Within GFN1-xTB (tight binding), Sn3SiGe4 (space group Cm) is found to have a volume of the unit cell of 429.6 Å³ and a number of formula units Z of 2.
K6NbAsSe8 (space group R3) was studied in DFT-r2SCAN, where its volume of the unit cell (hexagonal axes, 48 atoms) equals 1539 Å³.
Within DFT-PBEsol, HgMg3S2Te2 (space group P3m1) is found to have a volume of the unit cell (8 atoms) of 223.8 Å³.
KPtSi3 (space group I4mm) was studied in DFT-r2SCAN, where its volume of the unit cell (Z = 2) equals 186.0 Å³ and its volume per atom equals 18.60 Å³.
Within DFT-r2SCAN, Y5InGa2 (space group I4/mcm) is found to have a volume of the unit cell of 865.0 Å³, a number of formula units Z of 4 and a volume per atom of 27.03 Å³.
Within PET-OMat-S (machine-learned potential), K2CrH5 (space group P4/mmm) is found to have a volume of the unit cell (Z = 1) of 130.2 Å³.
YGaIn4N6 (space group P-3m1) was studied in PET-OMAD-S+D3(BJ) (machine-learned potential), where its volume of the unit cell equals 144.8 Å³, its number of formula units Z equals 1 and its volume per atom equals 12.07 Å³.
Within SevenNet-l3i5 (machine-learned potential), PbTaNO2 (space group P4/mmm) is found to have a volume of the unit cell (Z = 1) of 67.93 Å³.
HfIr2Ga (space group I4/mmm) was studied in DFT-r2SCAN, where its volume of the unit cell (Z = 2) equals 124.6 Å³.
TiSiC2 (space group P-4m2) was studied in MACE-MPA-0 (machine-learned potential), where its volume of the unit cell (8 atoms) equals 94.47 Å³.
Within r²SCAN+rVV10, KMgP (space group P4/nmm) is found to have a volume of the unit cell of 147.5 Å³ and a number of formula units Z of 2.
Nb2FeMn (space group Fm-3m) was studied in HSEsol (remark: doubtful), where its volume of the unit cell equals 251.2 Å³ and its number of formula units Z equals 4.
MoAl3 (space group I4/mmm) was studied in RPBE, where its volume of the unit cell equals 122.3 Å³, its number of formula units Z equals 2 and its volume per atom equals 15.29 Å³.
Within DFT-r2SCAN, Rh4Au (space group I4/m) is found to have a volume of the unit cell (10 atoms) of 144.4 Å³.
Pd8Au2Se (space group Imm2) was studied in DFT-r2SCAN, where its volume of the unit cell equals 355.7 Å³ and its number of formula units Z equals 2.
Cu2Bi2ZrO4SeS (space group Cmcm) was studied in DFT-PBEsol, where its volume of the unit cell equals 646.3 Å³ and its number of atoms in the cell equals 44.
Within BEEF-vdW, PbS (space group R3m) is found to have a volume of the unit cell (hexagonal axes) of 1016 Å³ and a number of atoms in the cell of 30.
Pb2ScSbO6 (space group R3) was studied in DFT-r2SCAN, where its volume of the unit cell (hexagonal axes) equals 403.5 Å³ and its number of atoms in the cell equals 30.
CaBiS2Cl (space group C2/m) was studied in MACE-MPA-0 (machine-learned potential), where its volume of the unit cell (20 atoms) equals 550.1 Å³.
Sr2EuSbO6 (space group Fm-3m) was studied in DFT-r2SCAN, where its volume of the unit cell (40 atoms) equals 592.0 Å³.
Within DFT-PBEsol, CuAgAl2S3Te (space group Pm) is found to have a volume of the unit cell (16 atoms) of 349.1 Å³.
In2Al2PSb3 (space group Pmm2) was studied in DFT-r2SCAN, where its volume of the unit cell equals 236.8 Å³ and its number of atoms in the cell equals 8.
Within DFT-r2SCAN, ScIn2GaN4 (space group C2/m) is found to have a volume of the unit cell of 184.8 Å³, a number of formula units Z of 2 and a volume per atom of 11.55 Å³.
Within r²SCAN+rVV10, GaGeBi2 (space group Pm) is found to have a volume of the unit cell of 2430 Å³ and a number of atoms in the cell of 80.
HfSiC2 (space group P63mc) was studied in SCAN, where its volume of the unit cell equals 103.5 Å³ and its number of formula units Z equals 2.
CuZnAlAs2 (space group Pmmm) was studied in MACE-MPA-0 (machine-learned potential), where its volume of the unit cell equals 103.4 Å³, its number of atoms in the cell equals 5 and its volume per atom equals 20.68 Å³.
Within DFT-PBEsol, TiMo2RuN2 (space group Imm2) is found to have a volume of the unit cell of 138.5 Å³, a number of atoms in the cell of 12 and a volume per atom of 11.54 Å³.
Within PET-OMat-S (machine-learned potential), Ge2BiSbS5 (space group Cm) is found to have a volume of the unit cell (18 atoms) of 460.1 Å³.
Within PET-OMat-S (machine-learned potential), SnO2 (space group P1) is found to have a volume of the unit cell of 331.4 Å³ and a number of atoms in the cell of 12.
Within DFT-r2SCAN, La2Cu2O5 (space group I41/amd) is found to have a volume of the unit cell (36 atoms) of 550.8 Å³ and a volume per atom of 15.30 Å³.
CsK2YNb2O8 (space group P-3m1) was studied in DFT-r2SCAN, where its volume of the unit cell (14 atoms) equals 258.2 Å³.
Within r²SCAN+U, Li4Fe3GaO8 (space group R-3m) is found to have a volume of the unit cell (hexagonal axes) of 435.4 Å³ and a number of formula units Z of 3.